{"compound": "MnIn2AlS6", "space_group": "C2/c, monoclinic", "method": "r²SCAN", "electron DOS effective mass [m_e]": 5.8, "effective density of states in the conduction band at 300 K [per cm³]": 3.5e+20, "energy of the next same-spin conduction band above the lowest conduction band [eV]": 0.00, "m_h [m_e]": 3.6, "hole DOS effective mass [m_e]": 4.7, "valence band effective density of states N_v at 300 K [per cm³]": 2.6e+20}
{"compound": "C15H14CuIN6O2", "space_group": "P-1, triclinic", "method": "r2SCAN+rVV10", "electron DOS effective mass [m_e]": 8.3, "effective density of states in the conduction band at 300 K [per cm³]": 6e+20, "energy separation between the two lowest conduction bands [eV]": 0.00, "hole DOS effective mass [m_e]": 16, "valence band effective density of states N_v at 300 K [per cm³]": 1.6e+21, "energy separation ΔE to the next valence band [eV]": 0.15}
{"compound": "K3SrMg2Cl9", "space_group": "P-3m1, trigonal", "method": "r2SCAN+rVV10", "electron DOS effective mass [m_e]": 0.45, "effective density of states in the conduction band at 300 K [per cm³]": 7.7e+18, "energy separation between the two lowest conduction bands [eV]": 0.81, "m_h [m_e]": 2.3, "hole DOS effective mass [m_e]": 8.3, "valence band effective density of states N_v at 300 K [per cm³]": 6e+20}
{"compound": "Ni2CoSbO6", "space_group": "P1, triclinic", "method": "r2SCAN+U", "electron DOS effective mass [m_e]": 9.5, "effective density of states in the conduction band at 300 K [per cm³]": 7.4e+20, "energy of the next same-spin conduction band above the lowest conduction band [eV]": 0.20, "m_h [m_e]": 6.6, "hole DOS effective mass [m_e]": 7.4, "valence band effective density of states N_v at 300 K [per cm³]": 5.1e+20}
{"compound": "Li6AsS5I", "space_group": "Cc, monoclinic", "method": "r²SCAN", "electron DOS effective mass [m_e]": 0.34, "effective density of states in the conduction band at 300 K [per cm³]": 5e+18, "energy separation between the two lowest conduction bands [eV]": 0.81, "m_h [m_e]": 2.0, "hole DOS effective mass [m_e]": 2.7, "valence band effective density of states N_v at 300 K [per cm³]": 1.1e+20}
{"compound": "KHgScF6", "space_group": "P-31c, trigonal", "method": "r²SCAN", "electron DOS effective mass [m_e]": 0.95, "effective density of states in the conduction band at 300 K [per cm³]": 2.3e+19, "energy separation between the two lowest conduction bands [eV]": 0.30, "m_h [m_e]": 17, "hole DOS effective mass [m_e]": 22, "valence band effective density of states N_v at 300 K [per cm³]": 2.6e+21}
{"compound": "Rb2KMg2H7", "space_group": "I4/mmm", "method": "r²SCAN", "electron DOS effective mass [m_e]": 2.6, "effective density of states in the conduction band at 300 K [per cm³]": 1e+20, "energy separation between the two lowest conduction bands [eV]": 0.72, "m_h [m_e]": 1.3, "hole DOS effective mass [m_e]": 3.1, "valence band effective density of states N_v at 300 K [per cm³]": 1.4e+20}
{"compound": "Ca2PbFeCl8", "space_group": "P2/m", "method": "r2SCAN+U+rVV10", "electron DOS effective mass [m_e]": 19, "effective density of states in the conduction band at 300 K [per cm³]": 2e+21, "energy of the next same-spin conduction band above the lowest conduction band [eV]": 0.27, "m_h [m_e]": 32, "hole DOS effective mass [m_e]": 13, "valence band effective density of states N_v at 300 K [per cm³]": 1.2e+21}
{"compound": "cadmium telluride", "space_group": "I4/m, tetragonal", "expt.": "CdTe (F-43m): hole mass 0.72 m_e", "method": "r2SCAN+rVV10", "electron DOS effective mass [m_e]": 0.16, "effective density of states in the conduction band at 300 K [per cm³]": 1.6e+18, "energy separation between the two lowest conduction bands [eV]": 1.17, "m_h [m_e]": 0.51, "hole DOS effective mass [m_e]": 0.88, "valence band effective density of states N_v at 300 K [per cm³]": 2.1e+19}
{"compound": "Ba3SrSb2O9", "space_group": "P-3m1, trigonal", "method": "r²SCAN", "electron DOS effective mass [m_e]": 0.33, "effective density of states in the conduction band at 300 K [per cm³]": 4.8e+18, "energy separation between the two lowest conduction bands [eV]": 3.24, "m_h [m_e]": 2.5, "hole DOS effective mass [m_e]": 5.6, "valence band effective density of states N_v at 300 K [per cm³]": 3.3e+20}
{"compound": "Y6Al2SiS14", "space_group": "P3, trigonal", "method": "r²SCAN", "electron DOS effective mass [m_e]": 2.9, "effective density of states in the conduction band at 300 K [per cm³]": 1.2e+20, "energy separation between the two lowest conduction bands [eV]": 0.12, "m_h [m_e]": 2.6, "hole DOS effective mass [m_e]": 4.1, "valence band effective density of states N_v at 300 K [per cm³]": 2.1e+20}
{"compound": "Cs2SbF8", "space_group": "C2/m, monoclinic", "method": "r²SCAN", "electron DOS effective mass [m_e]": 20, "effective density of states in the conduction band at 300 K [per cm³]": 2.2e+21, "energy of the next same-spin conduction band above the lowest conduction band [eV]": 2.42, "separation between the spin-up and spin-down conduction band minima [eV]": 2.42, "hole DOS effective mass [m_e]": 21, "valence band effective density of states N_v at 300 K [per cm³]": 2.5e+21}
{"compound": "AmGe(PO4)2", "space_group": "C2/m, monoclinic", "method": "r²SCAN", "electron DOS effective mass [m_e]": 0.30, "effective density of states in the conduction band at 300 K [per cm³]": 4.1e+18, "energy of the next same-spin conduction band above the lowest conduction band [eV]": 1.55, "separation between the spin-up and spin-down conduction band minima [eV]": 0.21, "m_h [m_e]": 39, "hole DOS effective mass [m_e]": 23}
{"compound": "BaIn2SnBr6", "space_group": "R3", "method": "r2SCAN+rVV10", "electron DOS effective mass [m_e]": 1.3, "effective density of states in the conduction band at 300 K [per cm³]": 3.8e+19, "energy separation between the two lowest conduction bands [eV]": 0.70, "m_h [m_e]": 1.9, "hole DOS effective mass [m_e]": 2.0, "valence band effective density of states N_v at 300 K [per cm³]": 7e+19}
{"compound": "Ac(NO3)2Br", "space_group": "C2/c, monoclinic", "method": "r²SCAN", "electron DOS effective mass [m_e]": 16, "effective density of states in the conduction band at 300 K [per cm³]": 1.6e+21, "energy separation between the two lowest conduction bands [eV]": 0.00, "m_h [m_e]": 10, "hole DOS effective mass [m_e]": 15, "valence band effective density of states N_v at 300 K [per cm³]": 1.4e+21}
{"compound": "CsRbSnTe3", "space_group": "P-1, triclinic", "method": "r2SCAN+rVV10", "electron DOS effective mass [m_e]": 2.0, "effective density of states in the conduction band at 300 K [per cm³]": 7.3e+19, "energy separation between the two lowest conduction bands [eV]": 0.39, "m_h [m_e]": 1.2, "hole DOS effective mass [m_e]": 3.1, "valence band effective density of states N_v at 300 K [per cm³]": 1.4e+20}